First-principles data

Q: What does r2SCAN+rVV10 with HSE06 band edges give for the InSe(0001) [P-6m2]/CaGa2As2(20-25) interface?
A: The VBO (InSe relative to CaGa2As2) is -1.48 eV and the CBO (InSe relative to CaGa2As2) is -0.78 eV.

Task: estimate the r2SCAN+rVV10 result for the hexagonal CdS(10-10)/CuInSe2(101) interface (remark: this method missed its lab check).
Answer: VBO (CdS relative to CuInSe2) -1.53 eV and CBO (CdS relative to CuInSe2) 0.05 eV
Experimentally, the interface of CdS with CuInSe2 has a valence band offset of 0.8 eV (CuInSe2's edge is the higher, polycrystal, Cu-poor film surface, chemical bath deposited CdS, S/Se intermixing, photoelectron spectroscopy) and a conduction band offset of 0.31 eV (in size, (001) face, CdS on decapped CuInSe2(001), photoemission).

Task: estimate the r2SCAN+rVV10 with HSE06 band edges result for the PbCl2(100)/Si(110) interface, coincidence cell 4.
Answer: VBO (PbCl2 relative to Si) -2.59 eV and CBO (PbCl2 relative to Si) 0.551 eV

Q: What does r2SCAN+rVV10 with HSE06 band edges give for the Y2Si2O7(110)/In2Ge2O7(110) interface?
A: The VBO (Y2Si2O7 relative to In2Ge2O7) is -0.280 eV and the CBO (Y2Si2O7 relative to In2Ge2O7) is 2.46 eV.

Task: estimate the r2SCAN+rVV10 with HSE06 band edges result for the AlP(100)/Pb2ZrTiO6(100) [perovskite (110)] interface.
Answer: VBO (AlP relative to Pb2ZrTiO6) 1.27 eV

Task: estimate the r2SCAN+rVV10 with HSE06 band edges result for the TlBr(110)/AlSb(110) interface.
Answer: VBO (TlBr relative to AlSb) -1.81 eV and CBO (TlBr relative to AlSb) -1.51 eV

Q: What does r2SCAN+rVV10 with HSE06 band edges give for the GaAs(110)/CdSiAs2(110) interface (remark: not checked against measurements)?
A: The VBO (GaAs relative to CdSiAs2) is 0.22 eV and the CBO (GaAs relative to CdSiAs2) is 0.07 eV.

Q: What does r2SCAN+rVV10 with HSE06 band edges give for the PrScO3(101)/SrTiO3(100) interface, coincidence cell 3 (remark: 4f levels left out)?
A: The VBO (PrScO3 relative to SrTiO3) is 0.0850 eV and the CBO (PrScO3 relative to SrTiO3) is 2.82 eV.

Q: What does r2SCAN+rVV10 with HSE06 band edges give for the trigonal La2O3(01-11)/La2O2Te(101) interface?
A: The VBO (La2O3 relative to La2O2Te) is -2.58 eV and the CBO (La2O3 relative to La2O2Te) is 0.0790 eV.

Q: What does r2SCAN+rVV10 with HSE06 band edges give for the FeAs2(010)/RbTbSe2(10-14) interface (remark: 4f levels left out)?
A: The VBO (FeAs2 relative to RbTbSe2) is 0.24 eV and the CBO (FeAs2 relative to RbTbSe2) is -0.97 eV.

Task: estimate the DFT-HSE06 result for the SiGe(110)/AlInP2(112) [zincblende (110)] interface, coincidence cell 2 (remark: not checked against measurements).
Answer: VBO (SiGe relative to AlInP2) 0.90 eV and CBO (SiGe relative to AlInP2) -0.26 eV

Q: What does r2SCAN+rVV10 with HSE06 band edges give for the TiPtGe(100)/SrS(100) interface?
A: The VBO (TiPtGe relative to SrS) is 2.66 eV and the CBO (TiPtGe relative to SrS) is 0.744 eV.

Q: What does r2SCAN+rVV10 with HSE06 band edges give for the orthorhombic CaSnO3(001)/AlGaAs2(100) [zincblende (110)] interface?
A: The VBO (CaSnO3 relative to AlGaAs2) is -3.17 eV and the CBO (CaSnO3 relative to AlGaAs2) is -0.708 eV.

Q: What does r2SCAN+rVV10 with HSE06 band edges give for the KMgF3(100)/hexagonal CuAlO2(10-10) interface?
A: The VBO (KMgF3 relative to CuAlO2) is -4.51 eV and the CBO (KMgF3 relative to CuAlO2) is 1.79 eV.

Task: estimate the r2SCAN+rVV10 with HSE06 band edges result for F-43m GaN(111)B on F-43m BP(111)A, fit 4 (remark: not checked against measurements).
Answer: VBO (GaN relative to BP) -1.93 eV and CBO (GaN relative to BP) -0.88 eV

Task: estimate the r2SCAN+rVV10 with HSE06 band edges result for the AlPO4(10-10)/trigonal SiO2(10-10) interface.
Answer: VBO (AlPO4 relative to SiO2) 0.0722 eV and CBO (AlPO4 relative to SiO2) 0.0491 eV

Task: estimate the r2SCAN+rVV10 with HSE06 band edges result for the cubic GaN(110)/MgB4(101) interface.
Answer: VBO (GaN relative to MgB4) -2.38 eV and CBO (GaN relative to MgB4) -0.05 eV

Q: What does r2SCAN+rVV10 with HSE06 band edges give for the Zr3GeO8(101)/CaMg2N2(0001) interface?
A: The VBO (Zr3GeO8 relative to CaMg2N2) is -2.76 eV and the CBO (Zr3GeO8 relative to CaMg2N2) is -0.351 eV.

Task: estimate the r2SCAN+rVV10 with dielectric-dependent hybrid r2SCAN band edges result for the CuAlTe2(001)/cubic CdS(100) interface, coincidence cell 2 (remark: not checked against measurements).
Answer: VBO (CuAlTe2 relative to CdS) 1.90 eV and CBO (CuAlTe2 relative to CdS) 1.53 eV

Q: What does r2SCAN+rVV10 with HSE06 band edges give for Cmc21 SrBi2Ta2O9(100) on Fd-3m Ge(100)?
A: The VBO (SrBi2Ta2O9 relative to Ge) is -3.25 eV and the CBO (SrBi2Ta2O9 relative to Ge) is -0.19 eV.

Q: What does r2SCAN+rVV10 with HSE06 band edges give for the PbCl2(101)/AgAlTe2(110) interface?
A: The VBO (PbCl2 relative to AgAlTe2) is -3.13 eV and the CBO (PbCl2 relative to AgAlTe2) is -0.833 eV.

Q: What does r2SCAN+rVV10 with HSE06 band edges give for the LiRhO2(10-14)/InGaAs2(001) [zincblende (100)] interface?
A: The VBO (LiRhO2 relative to InGaAs2) is -1.32 eV and the CBO (LiRhO2 relative to InGaAs2) is 1.50 eV.

Q: What does r2SCAN+rVV10 with HSE06 band edges give for Fm-3m NaI(100) on P21/c CaTiSiO5(100)?
A: The VBO (NaI relative to CaTiSiO5) is 2.34 eV and the CBO (NaI relative to CaTiSiO5) is 2.07 eV.

Q: What does r2SCAN+rVV10 with HSE06 band edges give for the LiF(100)/rhombohedral InSe(0001) interface?
A: The VBO (LiF relative to InSe) is -3.44 eV and the CBO (LiF relative to InSe) is 7.28 eV.